Computed values

a dielectric-dependent hybrid with spin–orbit coupling gives the AgSb0.5Nb0.5O3/SrSnO3 heterojunction, coherently strained to (001)-oriented KTaO3 (remark: this method failed a lab check: barrier for electrons) an Ec(second layer) - Ec(first layer) of 0.357 eV.

MACE-MPA-0 (machine-learned potential) predicts that ScTiFe3Re (No. 160) (remark: not the ground state) has an isotropic shear modulus μ (Hill approximation) of 64.40 GPa, an aggregate Young's modulus Y (VRH) of 170.6 GPa, a highest Γ-point phonon frequency of the simulation cell of 309.0 cm^-1, a ΔH_mix relative to ScTiFe4 (F-43m) and ScTiRe4 (F-43m) of 26.93 meV/atom, a Poisson's ratio (Voigt–Reuss–Hill average) of 0.324 and a longitudinal wave velocity of the polycrystalline aggregate of 5.372 km/s.

r2SCAN+rVV10 predicts that Sr2YbSbBr3 (P4/mmm) has a density-of-states mass of conduction electrons of 0.94 m₀, a conduction band effective density of states Nc at 300 K of 2.3e+19 cm⁻³, an energy of the next conduction band above the lowest one of 0.00 eV, an effective mass of holes of 28 m₀, a density-of-states mass md* for holes of 21 m₀ and an effective valence band density of states (300 K) of 2.3e+21 cm⁻³.

DFT-PBEsol predicts that RbClF2 (C2/m) (on the lattice of CsClF2) has a wavenumber of the lowest-lying optical phonon at the Brillouin zone centre (negative if imaginary) of 40.14 cm^-1, a mean clamped-ion dielectric constant of 1.973 and an orientationally averaged refractive index in the long-wavelength limit of 1.405.

r2SCAN+rVV10 predicts that 1L-CdCl2/1L-PtTe2 has an interlayer binding energy of 10.9 meV/Å², a vertical distance between the layers of 3.57 Å and an interface dipole energy of -0.0463 eV.

r2SCAN+rVV10 gives amorphous La66Si15Hf13Ba6 oxide (remark: a learned potential made the glass) a mass density of 6.207 g/cm3, a modulus of elasticity in tension of 85.505 GPa, an average cation CN of 6.369, a bond length (mean) of 2.383 Å and an energy of formation ΔEf of -3.631 eV/atom.

DFT-PBEsol predicts that CaRuC (No. 129) (under 1.5 GPa) has a theoretical band gap Eg of 0.00 eV.

DFT (LDA) predicts that In3AlSbAs3 (No. 38) has a θD from elastic constants of 249.2 K.

r2SCAN+rVV10 predicts that LaNdH2I4 (P-6m2) has an atomic volume of 29.2 Å³ per atom.

DFT (r2SCAN) gives SrRh3Al2 (No. 191) a partial DOS of Sr 4d states at EF per eV and Sr atom of 0.22, a partial DOS of Rh 4d states at EF per eV and Rh atom of 0.46 and a partial DOS of Al 3p states at EF per eV and Al atom of 0.29.

B1WC predicts that Rb3CoH6 (No. 225) (ε_biax = +2.4% in the (111) plane) has a theoretical lowest direct bandgap of 3.817 eV and a median photon energy of the optical transitions of 8.651 eV.

r2SCAN+rVV10 predicts that BiGa3O6 (No. 14) (without spin polarization) has an atomic volume of 11.2 Å³ per atom.

DFT (r2SCAN) predicts that KLi2VO4 (I-42m) (remark: doubtful) has a hole effective mass mh* harmonically averaged over directions of 2.908 m₀.

r2SCAN, intrinsic part, bands filled at 300 K gives ScHf4C5 (No. 166) a r2SCAN spin Hall conductivity with spin polarization parallel to the spin current of 15 ħ/e S/cm and a σSH (r2SCAN) of -323 ħ/e S/cm.

hybrid DFT (HSE06) predicts that Sn4Pb2STe5 (No. 156) (-3% uniaxial strain parallel to [11-20]) (remark: doubtful: the cells may differ in a second way, such as a distortion that only some of them made, so their differences needn't come from the stated change) has a theoretical band gap Eg of 0.30 eV.

DFT (r2SCAN) gives TlYZnS3 (No. 63) a thallium electric field gradient (Vzz) of 2.87 ×10²¹ V/m², an asymmetry parameter of the electric field gradient at Tl of 0.34, an yttrium electric field gradient (Vzz) of 4.31 ×10²¹ V/m², an asymmetry parameter of the electric field gradient at Y of 0.32, a zinc electric field gradient (Vzz) of -4.29 ×10²¹ V/m² and an asymmetry parameter of the electric field gradient at Zn of 0.10.

r2SCAN and PBEsol+U gives Cr4SiSe8 (No. 216) an ion-clamped dielectric constant of 13.3, an ionic permittivity of 2.08, a refractive index of 3.64, a birefringence Δn of 0.000, a sub-gap reflectivity R of 0.324 and an electronic polarizability of 54.2 Å³ per formula unit.

r2SCAN+rVV10 predicts that C5H6BrNO4S (No. 14) has an electron mass in a direction 25° away from the perpendicular to the b–c plane of 6.7 m₀ and an electron mass 4° off the [10−1] direction of 10 m₀.

DFT (r2SCAN) gives Eu2H5 (I41/amd) a saturation magnetisation μ_0M_s of 1.87 T and a spin polarization at the Fermi level of 100 %.

r2SCAN+rVV10 predicts that SmYGeBr2 (P3m1) has a hole effective mass in the ab plane of 0.77 m₀ and a c-axis hole mass mh,c of 16 m₀.

DFT (r2SCAN) gives TiMnGa5 (No. 123) a maximum integrated spin magnetization within an atomic sphere of 2.73 μB.

r2SCAN+rVV10 predicts that a neutral Ag-on-Sc antisite defect in Sc2FeAg (No. 123) (supercell of 32 atoms) has a density of states within about 0.4 eV of the Fermi energy of 0.504 states/eV per atom.

r2SCAN+rVV10 gives Ag3NbTe4 (No. 215) a bulk/shear modulus ratio of 2.08, a longitudinal elastic wave velocity (vl) of 2.52 km/s, a transverse acoustic velocity of 1.36 km/s, an average elastic wave velocity vm of 1.52 km/s, a T_Debye of 143 K and an amorphous limit of the lattice thermal conductivity of 0.29 W/mK.

DFT-PBEsol predicts that ZnAl2SnO6 (No. 146) has an atomic volume of 9.8 Å³ per atom.

DFT (r2SCAN) predicts that La5AgAl4 (No. 123) has a shear modulus μ of 26.3 GPa, a modulus of elasticity in tension of 67.3 GPa, a Poisson's ratio σ of 0.28, a ρ of 5.45 g/cm3, a bulk modulus −V(∂P/∂V) of 50.6 GPa and a universal anisotropy factor AU of 1.9.

DFT (r2SCAN) predicts that Fe2NiIr6 (No. 136) has an atomic volume of 13.4 Å³ per atom.

DFT (r2SCAN) gives V4Si (No. 148) an E_f of -0.42 eV/atom.

r2SCAN with HSE06's shift gives amorphous Hf49Y33Si18 oxide (remark: a learned potential made the glass) a theoretical optical band gap Eg from the Tauc plot of 5.739 eV and a n(633 nm) of 1.955.

HSE06 with spin–orbit coupling predicts that In0.5Al0.5P/GaAs0.8125P0.125Sb0.0625 on GaAs(110) has an Ev(first layer) - Ev(second layer) of -0.809 eV, a theoretical band gap of the first layer of 2.168 eV and a theoretical band gap of the second layer of 1.259 eV.

HSE06 with spin–orbit coupling predicts that holes in ZnNi(CN)4 (P42/mcm) (remark: The holes are so heavy that they may hop rather than move in bands, which the calculation assumes) has a maximum power factor per unit relaxation time (PF/τ) at 300 K of 1.9 ×10¹⁰ W/(m K² s), a maximum power factor per unit relaxation time (PF/τ) at 600 K of 1.1 ×10¹⁰ W/(m K² s) and a maximum power factor per unit relaxation time (PF/τ) at 900 K of 0.81 ×10¹⁰ W/(m K² s).

DFT (r2SCAN) predicts that HgCd2S3 (Cc) has an index of refraction for b-polarized light of 2.552, a refractive index n for polarisation along θ = 79° from z, φ = 0° from x of 2.556 and a refractive index n for polarisation along θ = 11° from z, φ = 180° from x of 2.568.

DFT-PBEsol predicts that CeAl2Ge2 (P-3m1) (remark: doubtful) has a density of states within about 0.2 eV of the Fermi energy of 1.617 states/eV per atom.